Simulation summary

formula, space group, case, method, surface ionisation energy [eV]
cubic Cd8Te7Se, F-43m, "(210) slab, terminated by 2 Cd (out of 3 Cd), with Te3Se beneath, from the bulk band edges", r2SCAN+rVV10, 5.65
monoclinic hafnium titanate (HfTiO4), P2/c, "(10-1) slab, O-terminated, with HfTiO2 beneath, from the bulk band edges", DFT (r2SCAN), 6.75
monoclinic Sb4Se3S3, P2_1/m, "(10-1) slab, Se-terminated, with Se beneath, from the bulk band edges", hybrid DFT (HSE06), 6.04
GaZr2(PO4)3, R-3c, "(01-12) surface, ending in half a plane of GaO2 over PO2, from the bulk band edges", DFT (r2SCAN), 7.60